Crystal, Space group, Method, Remark, Result
wurtzite-stannite Ag2ZnGeS4, -, r2SCAN+SOC, "The undoped crystal's own electrons and holes change the coefficient by 10 μV/K or more up to 10¹⁸ per cm³ at 900 K, and the second set's often at heavier doping and lower temperature too. Those values hang on the gap, and on giving electrons and holes the same relaxation time. r2SCAN usually makes a gap too narrow. HSE06 gives these bands a gap of 1.89 eV", undoped Seebeck coefficient at 900 K in the density-of-states scattering model -657 uV/K
CdGaON, "Pca2_1, No. 29", HSE06+SOC, -, undoped Seebeck coefficient at 900 K in the density-of-states scattering model -905 uV/K
Cu4In3AlSe8, "P1, No. 1", r2SCAN+SOC, "The undoped crystal's own electrons and holes change the coefficient by 10 μV/K or more up to 10¹⁹ per cm³ at 600 K and up to 10²⁰ at 900 K, and the second set's often at heavier doping and lower temperature too. Those values, of which some even have their sign reversed, hang on the gap, and on giving electrons and holes the same relaxation time. r2SCAN usually makes a gap too narrow. HSE06 gives these bands a gap of 1.01 eV", undoped Seebeck coefficient at room temperature in the density-of-states scattering model -452 uV/K; undoped Seebeck coefficient at 600 K in the density-of-states scattering model -200 uV/K; undoped Seebeck coefficient at 900 K in the density-of-states scattering model -126 uV/K
Na2OsO4, "P-62m, No. 189", HSE06+SOC, "The electrons are so heavy that they may hop rather than move in bands, which the calculation assumes", undoped Seebeck coefficient at 900 K in the density-of-states scattering model 1070 uV/K
Sr4PdTi3O12, P-1, r2SCAN+SOC, "The undoped crystal's own electrons and holes change the coefficient by 10 μV/K or more up to 10¹⁹ per cm³ at 900 K, and the second set's often at heavier doping and lower temperature too. Those values hang on the gap, and on giving electrons and holes the same relaxation time. r2SCAN usually makes a gap too narrow", undoped Seebeck coefficient at 600 K in the density-of-states scattering model -968 uV/K; undoped Seebeck coefficient at 900 K in the density-of-states scattering model -636 uV/K
Ca3VN3, "Cmcm, No. 63", HSE06+SOC, -, undoped Seebeck coefficient at 900 K in the density-of-states scattering model -295 uV/K
irarsite (IrAsS), P213, r2SCAN+SOC, -, undoped Seebeck coefficient at 900 K in the density-of-states scattering model -636 uV/K
LuPt2B, "P6_222, No. 180", r2SCAN+SOC, "The undoped crystal's own electrons and holes change the coefficient by 10 μV/K or more up to 10²¹ per cm³ at 300 K, up to 10²¹ at 600 K and up to 10²¹ at 900 K, and the second set's often at heavier doping and lower temperature too. Those values, of which some even have their sign reversed, hang on the overlap, and on giving electrons and holes the same relaxation time. r2SCAN can close a real gap. HSE06 gives these bands no gap", undoped Seebeck coefficient at room temperature in the density-of-states scattering model -32 uV/K; undoped Seebeck coefficient at 600 K in the density-of-states scattering model -45 uV/K; undoped Seebeck coefficient at 900 K in the density-of-states scattering model -47 uV/K
Mg2Rh5GaB2, "P4/mbm, No. 127", r2SCAN+SOC, "The undoped crystal's own electrons and holes change the coefficient by 10 μV/K or more up to 10²¹ per cm³ at 300 K, up to 10²¹ at 600 K and up to 10²¹ at 900 K, and the second set's often at heavier doping and lower temperature too. Those values hang on the overlap, and on giving electrons and holes the same relaxation time. r2SCAN can close a real gap", undoped Seebeck coefficient at room temperature in the density-of-states scattering model 10 uV/K; undoped Seebeck coefficient at 600 K in the density-of-states scattering model 14 uV/K; undoped Seebeck coefficient at 900 K in the density-of-states scattering model 17 uV/K
Ca2Zn2P3, "C2/m, No. 12", r2SCAN+SOC, "The undoped crystal's own electrons and holes change the coefficient by 10 μV/K or more up to 10¹⁸ per cm³ at 600 K and up to 10¹⁹ at 900 K, and the second set's often at heavier doping and lower temperature too. Those values hang on the gap, and on giving electrons and holes the same relaxation time. r2SCAN usually makes a gap too narrow. HSE06 gives these bands a gap of 0.98 eV", undoped Seebeck coefficient at room temperature in the density-of-states scattering model 199 uV/K; undoped Seebeck coefficient at 600 K in the density-of-states scattering model 110 uV/K; undoped Seebeck coefficient at 900 K in the density-of-states scattering model 92 uV/K
ordered Hg0.5Zn0.5S, "Pmn2_1, No. 31", r2SCAN+SOC, "The undoped crystal's own electrons and holes change the coefficient by 10 μV/K or more up to 10¹⁸ per cm³ at 900 K, and the second set's often at heavier doping and lower temperature too. Those values hang on the gap, and on giving electrons and holes the same relaxation time. r2SCAN usually makes a gap too narrow. HSE06 gives these bands a gap of 1.48 eV", undoped Seebeck coefficient at 600 K in the density-of-states scattering model -697 uV/K; undoped Seebeck coefficient at 900 K in the density-of-states scattering model -458 uV/K
Nb2Se9, "P-1, No. 2", r2SCAN+SOC, "The undoped crystal's own electrons and holes change the coefficient by 10 μV/K or more up to 10¹⁸ per cm³ at 600 K and up to 10¹⁹ at 900 K, and the second set's often at heavier doping and lower temperature too. Those values, of which some even have their sign reversed, hang on the gap, and on giving electrons and holes the same relaxation time. r2SCAN usually makes a gap too narrow. HSE06 gives these bands a gap of 1.48 eV", undoped Seebeck coefficient at 600 K in the density-of-states scattering model -673 uV/K; undoped Seebeck coefficient at 900 K in the density-of-states scattering model -478 uV/K